{"compound": "Sc2ZrIn", "space_group": "P4/mmm", "method": "r²SCAN+D3(BJ)-ATM", "conventional cell volume (Z = 1) [Å³]": 91.31, "volume per atom [Å³]": 22.83}
{"compound": "LuSF", "space_group": "P4/nmm", "method": "r²SCAN", "cell volume V (6 atoms) [Å³]": 92.46}
{"compound": "Ti2RuO", "space_group": "P21/m", "method": "r²SCAN", "cell volume (Z = 20) [Å³]": 1021, "volume per atom [Å³]": 12.76}
{"compound": "Cs3Ag2Cl3Br2", "space_group": "I4/mmm", "method": "GGA-PBEsol", "unit-cell volume [Å³]": 706.6, "number of atoms in the cell": 20}
{"compound": "Y2Ni8SnGe", "space_group": "Immm", "method": "mBEEF", "volume of the unit cell [Å³]": 343.3, "number of atoms in the cell": 24}
{"compound": "C12H15ClO3", "space_group": "P-1", "method": "r²SCAN+rVV10", "unit cell volume (62 atoms) [Å³]": 545.0, "volume per atom [Å³]": 8.790}
{"compound": "chalcopyrite ZnSnP2", "method": "PBE0", "unit cell volume [Å³]": 363.4, "number of atoms in the cell": 16}
{"compound": "wurtzite AlAs", "space_group": "P63mc", "method": "PET-MAD-S 1.6 (machine-learned potential)", "unit cell volume [Å³]": 91.80, "number of formula units Z": 2, "volume per atom [Å³]": 22.95}